Computed values

Crystal  Space group  Method  Plasma frequency [eV]  Root mean square (RMS) electron velocity on the Fermi surface [×10⁵ m/s]  ρ_0 × λ [×10⁻¹⁶ Ω m²]  Smallest principal plasma frequency [eV]  Maximum plasma frequency [eV]  Resistivity × MFP along the best axis [×10⁻¹⁶ Ω m²]
tetragonal LiSrSnN  I4mm, tetragonal  r²SCAN  4.36  8.44  22.4  1.53  5.23  15.7
monoclinic La6CoAu2N  P2_1/c, monoclinic  r²SCAN  1.76  1.85  32.1  1.63  1.89  27.3
monoclinic In6GaBi2  C2/m, monoclinic  r²SCAN+rVV10  6.02  9.06  13.4  5.16  6.48  11.6
orthorhombic Sc3Ni5Ga6  Pmmn, orthorhombic  r²SCAN  3.33  3.33  16.5  1.98  4.82  8.75